First-principles data

* CrMo2O8 (P-3m1): DFT-LDA (remark: another spin order may be lower) magnetic moment per formula unit 2.00 μB
* Ca2LaRuO6 (calcium lanthanum ruthenium oxide) (P-1): GGA-PBEsol (remark: other calculations of this phase find no net moment) total magnetic moment per formula unit 3.0 Bohr magnetons
* Gd-Ru-Al compound Gd2Ru2Al (C2/c): r²SCAN (remark: the magnetic order is undecided) net moment per formula unit 14.16 μB
* FeF2 (Pbcn): r²SCAN+U net magnetic moment 0.00 μB per formula unit
* cubic MnSrO3: r²SCAN net moment 0.00 μB/formula unit
* AlIr5V6O24 (aluminum iridium vanadium oxide) (C2/m): r²SCAN+U magnetic moment per formula unit 0.00 μB
* PbCuScTe3 (lead copper scandium telluride) (Cmcm): r²SCAN+rVV10 magnetic moment per formula unit 0.00 μB
* Mn7S2Te5 (R3m): GGA-PBEsol (remark: another spin order may be lower) magnetic moment 32.93 μB/formula unit